cubic GaAs, Se_As-Sn_Ga associate
functional: r2SCAN
transition level above valence band (+2/0): 0.82 eV

BaZrO₃ (No. 167), Hᵢ center
functional: HSE06
transition level above valence band (+1/-1): 3.98 eV
transition level below conduction band (+1/-1): 0.72 eV

Dy₄Te₃S₄ (No. 12), V_Te center, site 4i at 0.37 0 0.63
functional: r2SCAN+rVV10 with HSE06 band edges
remark: further charges may be stable; 4f levels left out
transition level above valence band (0/-2): 1.75 eV
transition level below conduction band (0/-2): 0.32 eV

LiScO₂ (No. 141), Pr_Li center
functional: r2SCAN with HSE06 band edges
remark: 4f levels left out
transition level above valence band (-1/-2): 5.38 eV
transition level below conduction band (-1/-2): 0.37 eV
transition level above valence band (-2/-3): 5.58 eV
transition level below conduction band (-2/-3): 0.17 eV
transition level above valence band (-3/-4): 5.68 eV
transition level below conduction band (-3/-4): 0.07 eV

CuAu-ordered Ga₀.₅Al₀.₅As (No. 115), V_As center
functional: r2SCAN with HSE06 band edges
remark: further charges may be stable
transition level above valence band (+3/+1): 0.10 eV
transition level below conduction band (+3/+1): 1.74 eV
transition level above valence band (+1/0): 1.00 eV
transition level below conduction band (+1/0): 0.84 eV
transition level above valence band (0/-1): 1.14 eV
transition level below conduction band (0/-1): 0.70 eV

Mg₂CdSe₃ (No. 9), Al_Mg center, site 4a at 0 0.08 0
functional: r2SCAN+rVV10 with HSE06 band edges
transition level above valence band (+1/0): 2.84 eV
transition level below conduction band (+1/0): 0.05 eV

anatase TiO₂, Mg_Ti-Mg_Ti associate
functional: r2SCAN
remark: the host may rearrange around Mg_Ti–Mg_Ti(-1)
transition level above valence band (-1/-4): 0.78 eV

4H-SiC, B_Si-B_Si associate
functional: r2SCAN
remark: the host may rearrange around B_Si–B_Si(+2); at or just beyond a band edge in HSE06
transition level above valence band (+2/0): -0.51 eV

Pr₂MoB₂O₉ (No. 2), Nb_Mo center
functional: r2SCAN with HSE06 band edges
remark: 4f levels left out
transition level above valence band (+2/+1): 0.95 eV
transition level below conduction band (+2/+1): 3.79 eV
transition level above valence band (+1/-1): 1.28 eV
transition level below conduction band (+1/-1): 3.46 eV

Sr2LaGaO5 (Fmmm), Sr on La's site
functional: r2SCAN with HSE06 band edges
transition level above valence band (0/-1): 0.83 eV
transition level below conduction band (0/-1): 4.16 eV

C₁₀H₁₄N₈O₄S₂ (No. 14), F_O center, site 4e at 0.41 0.54 0.65
functional: r2SCAN+rVV10 with HSE06 band edges
transition level above valence band (+1/-1): 2.65 eV
transition level below conduction band (+1/-1): 2.33 eV

TlRe₃Se₄Cl₂ (No. 2), V_Se center, site 2i at 0.46 0.86 0.9
functional: HSE06
transition level above valence band (+1/0): 0.49 eV
transition level below conduction band (+1/0): 1.69 eV

Ga₄TiO₈ (No. 12), Ce_Ga center, site 4i at 0.24 0 0.64
functional: HSE06
remark: further charges may be stable
transition level above valence band (+1/0): 3.44 eV
transition level below conduction band (+1/0): 0.82 eV

CaMgB₁₄ (No. 74), V_B center, site 8h at 0 0.14 0.38
functional: HSE06
transition level above valence band (0/-1): 1.38 eV
transition level below conduction band (0/-1): 0.40 eV
transition level above valence band (-1/-2): 1.60 eV

Mg₂VN₃ (No. 36), C_N center, site 4a at 0 0.36 0.13
functional: HSE06
transition level above valence band (+3/+2): 0.80 eV
transition level below conduction band (+3/+2): 2.26 eV
transition level above valence band (0/-1): 1.31 eV
transition level below conduction band (0/-1): 1.75 eV

Na₆MgS₄ (No. 186), Al_Mg center
functional: r2SCAN with HSE06 band edges
transition level above valence band (+1/0): 3.49 eV
transition level below conduction band (+1/0): 0.07 eV